Task: estimate the r2SCAN+D3(BJ) result for CdI2-type HfSe2.
Answer: unit-cell volume 75.69 Å³ and number of atoms in the cell 3

Task: estimate the EAM (force field) result for PdNiAg2 (space group Pmmm).
Answer: unit-cell volume (4 atoms) 60.52 Å³

Task: estimate the rVV10 result for SiAs (space group R-3m).
Answer: unit-cell volume (hexagonal axes) 282.7 Å³, number of formula units Z 6 and volume per atom 23.56 Å³

Q: What does hybrid DFT (HSE06) give for Hf2ZrPd4Ge2Si2 (space group Immm)?
A: The unit-cell volume is 358.3 Å³ and the number of formula units Z is 2.

Q: What does DFT (r2SCAN) give for Sc2Zr2Ag (space group I4/mmm)?
A: The unit-cell volume is 221.1 Å³ and the number of atoms in the cell is 10.

Q: What does DFT (LDA) give for M'-LuTaO4 (space group P2/c)?
A: The unit-cell volume (12 atoms) is 136.2 Å³ and the volume per atom is 11.35 Å³.

Q: What does DFT (r2SCAN) give for Rh4NiCu5 (space group P3m1)?
A: The unit-cell volume is 125.5 Å³ and the number of formula units Z is 1.

Q: What does DFT-PBEsol give for Nb2IrPt5 (space group I4/mmm)?
A: The unit-cell volume (Z = 2) is 244.5 Å³.

Q: What does DFT (r2SCAN) give for Ti2TaMn3 (space group P4/mmm)?
A: The unit-cell volume (6 atoms) is 83.52 Å³.

Task: estimate the DFT (r2SCAN) result for Ba3Cu4As4 (space group Immm).
Answer: unit-cell volume (22 atoms) 484.4 Å³

Q: What does PET-OMat-S (machine-learned potential) give for RuCu (space group Pm-3m)?
A: The unit-cell volume (Z = 1) is 25.70 Å³ and the volume per atom is 12.85 Å³.

Q: What does DFT-PBEsol give for ZrSe2 (space group P21/c)?
A: The unit-cell volume (12 atoms) is 272.6 Å³.

Q: What does DFT-PBEsol give for CeIr2Ga2 (space group I4/mmm)?
A: The unit-cell volume (Z = 2) is 177.0 Å³.

Q: What does r2SCAN+D3(BJ) give for high tridymite (SiO2)?
A: The unit-cell volume (12 atoms) is 202.0 Å³.

Q: What does DFT (r2SCAN) give for RbKPd2F6 (space group P4/mmm)?
A: The unit-cell volume is 156.9 Å³, the number of atoms in the cell is 10 and the volume per atom is 15.69 Å³.

Q: What does PBE+D3(BJ) give for Nb2W2SSe7 (space group Pm)?
A: The unit-cell volume is 242.0 Å³, the number of atoms in the cell is 12 and the volume per atom is 20.16 Å³.

Q: What does rVV10 give for CdSnS2 (space group P4/mmm)?
A: The unit-cell volume is 92.89 Å³ and the number of atoms in the cell is 4.

Task: estimate the DFT (r2SCAN) result for SrZnNF (space group R-3m).
Answer: unit-cell volume (hexagonal axes) 347.8 Å³, number of formula units Z 6 and volume per atom 14.49 Å³

Q: What does hybrid DFT (HSE06) give for scheelite NaReO4?
A: The unit-cell volume (24 atoms) is 347.5 Å³.

Q: What does r2SCAN+rVV10 give for CsBO2 (space group R-3c)?
A: The unit-cell volume (hexagonal axes) is 1313 Å³ and the number of formula units Z is 18.

Task: estimate the PET-OMAD-S (machine-learned potential) result for MoAl5 (space group P6322).
Answer: unit-cell volume (12 atoms) 181.5 Å³ and volume per atom 15.13 Å³

Task: estimate the rev-vdW-DF2 result for Ca2PbI6 (space group P-31m).
Answer: unit-cell volume 367.8 Å³, number of formula units Z 1 and volume per atom 40.87 Å³

Q: What does MACE-MPA-0 (machine-learned potential) give for TaZnGaGe (space group I-4m2)?
A: The unit-cell volume (8 atoms) is 123.7 Å³.

Task: estimate the MACE-MPA-0+D3(BJ) (machine-learned potential) result for In3Ga2AsSb4 (space group Cm).
Answer: unit-cell volume 619.0 Å³ and number of atoms in the cell 20

Task: estimate the revPBE+D3(BJ) result for GaAl2Sb3 (space group P3m1).
Answer: unit-cell volume 170.9 Å³ and number of formula units Z 1

Task: estimate the r2SCAN+rVV10 result for claudetite II (As2O3).
Answer: unit-cell volume (Z = 4) 319.8 Å³ and volume per atom 15.99 Å³

Q: What does hybrid DFT (HSE06) give for NiTa (space group P4/nmm)?
A: The unit-cell volume (Z = 2) is 56.93 Å³.

Q: What does GFN1-xTB (tight binding) give for Ti4NbN5 (space group R-3m)?
A: The unit-cell volume (hexagonal axes) is 256.5 Å³ and the number of atoms in the cell is 30.

Q: What does r2SCAN+D3(BJ) give for KSbI4 (space group C2/m)?
A: The unit-cell volume is 515.3 Å³ and the number of atoms in the cell is 12.

Task: estimate the DFT (LDA) result for AlScIrPt (space group F-43m).
Answer: unit-cell volume 238.4 Å³ and number of atoms in the cell 16

Q: What does PET-OMAD-S (machine-learned potential) give for BiSbTe3 (space group P21/m)?
A: The unit-cell volume is 345.2 Å³ and the number of formula units Z is 2.

Q: What does DFT (r2SCAN) give for Hf6Ni5Sb8 (space group I-4)?
A: The unit-cell volume (Z = 2) is 730.0 Å³ and the volume per atom is 19.21 Å³.